DFT results

Task: estimate the r2SCAN+rVV10 result for CsBiGeTe$_{3}$ (P2$_{1}$/m).
Answer: energy above hull (E$_{hull}$) 21 meV per atom, E$_{coh}$ per atom 2.99 eV/atom, density 5.66 g cm⁻³ and formation energy E$_{f}$ calculated with spin–orbit coupling (SOC) -0.463 eV/atom

Task: estimate the DFT (r2SCAN) result for CsMn(SCN)$_{3}$ (P2$_{1}$/c).
Answer: energy above hull (E$_{hull}$) 175 meV per atom, E$_{coh}$ per atom 4.82 eV/atom and density 2.42 g cm⁻³

Q: What does r2SCAN+rVV10 give for KCdSbCl6 (P312)?
A: The energy above hull (E$_{hull}$) is 40 meV per atom, the E$_{coh}$ per atom is 2.89 eV/atom, the density is 3.01 g cm⁻³ and the formation energy E$_{f}$ calculated with spin–orbit coupling (SOC) is -1.453 eV/atom.

Task: estimate the DFT (r2SCAN) result for La2MnO2Se2 (P-4m2).
Answer: energy above hull (E$_{hull}$) 0.0 meV per atom, E$_{coh}$ per atom 5.84 eV/atom and density 5.81 g cm⁻³

Q: What does r2SCAN+rVV10 give for C8H4F4O (P21/c)?
A: The energy above hull (E$_{hull}$) is 281 meV per atom, the E$_{coh}$ per atom is 5.18 eV/atom and the density is 1.81 g cm⁻³.

Task: estimate the r2SCAN+rVV10 result for CsEuBr$_{3}$ (Pnma).
Answer: energy above hull (E$_{hull}$) 19 meV per atom, E$_{coh}$ per atom 3.75 eV/atom and density 4.46 g cm⁻³

Q: What does r2SCAN+rVV10 give for C$_{7}$H$_{5}$ONS (P2$_{1}$)?
A: The energy above hull (E$_{hull}$) is 226 meV per atom, the E$_{coh}$ per atom is 5.19 eV/atom and the density is 1.59 g cm⁻³.

Task: estimate the r2SCAN+rVV10 result for C$_{8}$H$_{12}$CaN$_{2}$O$_{8}$ (P2$_{1}$/c).
Answer: energy above hull (E$_{hull}$) 129 meV per atom, E$_{coh}$ per atom 4.85 eV/atom and density 1.87 g cm⁻³

Task: estimate the r2SCAN+rVV10 result for HgSiPH (P3m1).
Answer: energy above hull (E$_{hull}$) 61 meV per atom, E$_{coh}$ per atom 2.89 eV/atom, density 5.22 g cm⁻³ and formation energy E$_{f}$ calculated with spin–orbit coupling (SOC) -0.015 eV/atom

Task: estimate the r2SCAN+rVV10 result for CsRbIn2I6 (R3).
Answer: energy above hull (E$_{hull}$) 33 meV per atom, E$_{coh}$ per atom 2.61 eV/atom, density 4.54 g cm⁻³ and formation energy E$_{f}$ calculated with spin–orbit coupling (SOC) -1.037 eV/atom

Task: estimate the DFT (r2SCAN) result for Li$_{2}$MgPuS$_{4}$ (P2/m).
Answer: energy above hull (E$_{hull}$) 12 meV per atom, E$_{coh}$ per atom 4.15 eV/atom, density 4.44 g cm⁻³ and formation energy E$_{f}$ calculated with spin–orbit coupling (SOC) -1.675 eV/atom

Task: estimate the r2SCAN+rVV10 result for Rb$_{3}$AcO$_{3}$ (Imma).
Answer: energy above hull (E$_{hull}$) 47 meV per atom, E$_{coh}$ per atom 4.16 eV/atom, density 5.10 g cm⁻³ and formation energy E$_{f}$ calculated with spin–orbit coupling (SOC) -2.037 eV/atom

Task: estimate the r2SCAN+rVV10 result for Tl$_{2}$BaO$_{2}$ (R-3m).
Answer: energy above hull (E$_{hull}$) 28 meV per atom, E$_{coh}$ per atom 4.08 eV/atom, density 8.63 g cm⁻³ and formation energy E$_{f}$ calculated with spin–orbit coupling (SOC) -1.502 eV/atom

Q: What does r2SCAN+rVV10 give for NaInGeTe$_{4}$ (I-4)?
A: The energy above hull (E$_{hull}$) is 31 meV per atom, the E$_{coh}$ per atom is 2.97 eV/atom, the density is 4.91 g cm⁻³ and the formation energy E$_{f}$ calculated with spin–orbit coupling (SOC) is -0.417 eV/atom.

Task: estimate the DFT (r2SCAN) result for RbYF4 (Cmcm).
Answer: energy above hull (E$_{hull}$) 71 meV per atom, E$_{coh}$ per atom 5.33 eV/atom and density 3.41 g cm⁻³

Task: estimate the r2SCAN+U result for Ba$_{2}$Co$_{9}$O$_{14}$ (R-3).
Answer: energy above hull (E$_{hull}$) 10 meV per atom and density 6.28 g cm⁻³

Task: estimate the DFT (r2SCAN) result for BaLaCuS$_{3}$ (Pnma).
Answer: energy above hull (E$_{hull}$) 26 meV per atom, E$_{coh}$ per atom 5.09 eV/atom and density 4.91 g cm⁻³

Q: What does DFT (r2SCAN) give for K2LiAlP2 (Ibam)?
A: The energy above hull (E$_{hull}$) is 0.0 meV per atom, the E$_{coh}$ per atom is 3.07 eV/atom and the density is 2.09 g cm⁻³.

Task: estimate the DFT (r2SCAN) result for Ag3Sc3NpS8 (R-3m).
Answer: energy above hull (E$_{hull}$) 34 meV per atom, E$_{coh}$ per atom 4.73 eV/atom and density 5.05 g cm⁻³

Task: estimate the r2SCAN+rVV10 result for RbKNaAs (P-3m1).
Answer: energy above hull (E$_{hull}$) 0.0 meV per atom, E$_{coh}$ per atom 1.98 eV/atom and density 2.77 g cm⁻³

Task: estimate the DFT (r2SCAN) result for CsClO4 (Pnma).
Answer: energy above hull (E$_{hull}$) 16 meV per atom, E$_{coh}$ per atom 2.98 eV/atom and density 3.32 g cm⁻³
Experiment gives it a density of 3.327 g/cm³ (H0_2).

Task: estimate the r2SCAN+rVV10 result for CsSrVSe$_{4}$ (P2$_{1}$/m).
Answer: energy above hull (E$_{hull}$) 0.0 meV per atom, E$_{coh}$ per atom 4.08 eV/atom and density 4.42 g cm⁻³

Q: What does r2SCAN+U give for trirutile LiFe$_{2}$F$_{6}$ (P4$_{2}$nm)?
A: The energy above hull (E$_{hull}$) is 0.0 meV per atom and the density is 3.82 g cm⁻³.

Task: estimate the DFT (r2SCAN) result for Ca$_{2}$PaS$_{4}$ (Pbam).
Answer: energy above hull (E$_{hull}$) 40 meV per atom, E$_{coh}$ per atom 5.38 eV/atom, density 4.18 g cm⁻³ and formation energy E$_{f}$ calculated with spin–orbit coupling (SOC) -2.186 eV/atom

Task: estimate the DFT (r2SCAN) result for NdGdZn$_{2}$As$_{2}$O$_{2}$ (P4mm) (remark: 4f levels left out).
Answer: energy above hull (E$_{hull}$) 1 meV per atom, density 7.08 g cm⁻³ and net magnetic moment excluding Nd 4f moments 0.00 μB per formula unit

Task: estimate the r2SCAN+rVV10 result for WTeSe (P-3m1).
Answer: energy above hull (E$_{hull}$) 50 meV per atom, E$_{coh}$ per atom 4.85 eV/atom, density 9.38 g cm⁻³ and formation energy E$_{f}$ calculated with spin–orbit coupling (SOC) -0.287 eV/atom

Task: estimate the r2SCAN+U result for RuCrCa2O6 (#14).
Answer: energy above hull (E$_{hull}$) 0.0 meV per atom and density 4.95 g cm⁻³

Q: What does r2SCAN+rVV10 give for SnGeS$_{3}$ (P2$_{1}$/c)?
A: The energy above hull (E$_{hull}$) is 0.0 meV per atom, the E$_{coh}$ per atom is 3.80 eV/atom, the density is 3.90 g cm⁻³ and the formation energy E$_{f}$ calculated with spin–orbit coupling (SOC) is -0.448 eV/atom.
Measurements on it find a density of 3.879 g/cm³ (monoclinic, calculated from X-ray cell).

Q: What does DFT (r2SCAN) give for Cd$_{5}$ZnO$_{6}$ (C2/m)?
A: The energy above hull (E$_{hull}$) is 43 meV per atom, the E$_{coh}$ per atom is 3.27 eV/atom and the density is 8.02 g cm⁻³.

Q: What does r2SCAN+rVV10 give for Rb2UOS3 (Immm)?
A: The energy above hull (E$_{hull}$) is 44 meV per atom, the E$_{coh}$ per atom is 4.69 eV/atom, the density is 4.63 g cm⁻³ and the formation energy E$_{f}$ calculated with spin–orbit coupling (SOC) is -1.890 eV/atom.

Task: estimate the r2SCAN+rVV10 result for C15H9BrCrO3 (P-1).
Answer: energy above hull (E$_{hull}$) 320 meV per atom, E$_{coh}$ per atom 5.35 eV/atom and density 1.89 g cm⁻³

Task: estimate the DFT (r2SCAN) result for PrNd2Pm3N6 (C2/m) (remark: 4f levels left out).
Answer: energy above hull (E$_{hull}$) 1 meV per atom and density 7.73 g cm⁻³